{"compound": "Zr8C4O3", "space_group": "C2/m", "method": "r2SCAN", "elastic modulus c44 [GPa]": 121, "elastic modulus c55 [GPa]": 118, "elastic modulus c66 [GPa]": 106, "elastic modulus c15 [GPa]": 6.1, "elastic modulus c25 [GPa]": -0.7, "elastic modulus c35 [GPa]": 3.5}
{"compound": "Sc3P2Se", "space_group": "P-3m1", "method": "r2SCAN", "elastic modulus c11 [GPa]": 185, "elastic modulus c12 [GPa]": 48.9, "elastic modulus c13 [GPa]": 57.9, "elastic modulus c33 [GPa]": 170, "elastic modulus c44 [GPa]": 77.7, "elastic modulus c14 [GPa]": 16.1}
{"compound": "Y2Au4InAl3", "space_group": "P-4m2", "method": "r2SCAN", "elastic modulus c11 [GPa]": 145, "elastic modulus c12 [GPa]": 73.5, "elastic modulus c13 [GPa]": 97.2, "elastic modulus c33 [GPa]": 145, "elastic modulus c44 [GPa]": 37.5, "elastic modulus c66 [GPa]": 33.1}
{"compound": "Ca2Ir2Si", "space_group": "C2/c", "method": "r2SCAN", "elastic modulus c46 [GPa]": 2.5}
{"compound": "Ti4Ta2Nb2W", "space_group": "P-1", "method": "r2SCAN", "elastic modulus c44 [GPa]": 56.4, "elastic modulus c55 [GPa]": 45.8, "elastic modulus c66 [GPa]": 45.6, "elastic modulus c14 [GPa]": 2.6, "elastic modulus c15 [GPa]": -2.6, "elastic modulus c16 [GPa]": -1.5}
{"compound": "Ba2GeSbAs", "space_group": "P21/m", "method": "r2SCAN+rVV10", "elastic modulus c46 [GPa]": -2.2}
{"compound": "Hf2TiNi3PdAs4", "space_group": "Pm", "method": "r2SCAN", "elastic modulus c44 [GPa]": 75.5, "elastic modulus c55 [GPa]": 55.6, "elastic modulus c66 [GPa]": 72.1, "elastic modulus c15 [GPa]": 4.1, "elastic modulus c25 [GPa]": 2.0, "elastic modulus c35 [GPa]": 6.2}
{"compound": "BaLaBS4", "space_group": "P2_1/m", "method": "r2SCAN", "elastic modulus c46 [GPa]": -3.8}